First-principles data

Within r²SCAN, TiNb2Ga4 in I4/mmm is found to have a field gradient Vzz (Ti) of 4.69 ×10²¹ V/m², a field gradient's asymmetry (Ti) of 0.00, a quadrupole coupling size (Ti) of 28.0 MHz, a highest NQR line (Ti) of 6.00 MHz, a field gradient Vzz (Nb) of -9.11 ×10²¹ V/m² and a field gradient's asymmetry (Nb) of 0.00.
Within HSE06 with spin–orbit coupling, In0.5Al0.5As0.5625Sb0.4375/In0.0625Al0.9375P0.0625Sb0.9375 on InAs(001) is found to have an electron barrier from the first layer into the second of 0.520 eV, a hole barrier from the first layer into the second of -0.148 eV, a theoretical first layer's gap of 1.024 eV and a theoretical second layer's gap of 1.397 eV.
Within r²SCAN+rVV10, C14H15N5S in P-1 is found to have an electron effective mass of 5.10 m_e.
Within r²SCAN, BiGa2OF7 in Imm2 (remark: signs depend on the cell's orientation) is found to have a second-harmonic coefficient (d31) of -0.92 pm/V, a second-harmonic coefficient (d32) of -0.89 pm/V and a second-harmonic coefficient (d33) of 0.10 pm/V.
MgAu3Zn2 in P4/mmm was studied in r²SCAN, where its shear modulus equals 28.9 GPa, its Young's modulus equals 80.0 GPa, its Poisson ratio equals 0.39, its density equals 12.7 g/cm³, its hydrostatic bulk modulus equals 117 GPa and its universal anisotropy index equals 4.1.
Within HSE, Ag2RuF6 in P42/mnm is found to have a theoretical band gap of 2.2 eV.
Within r²SCAN+D4, ordered Zn0.2Cd0.8S0.2Se0.8 in Imm2 is found to have an electron effective mass of 0.11 m_e.
ScSe2 in C2/m (calculated at 300 K) was studied in r²SCAN, where its frequency below which heat is carried in 100 nm grains (50%) equals 71 cm-1 and its frequency below which heat is carried in 100 nm grains (90%) equals 143 cm-1.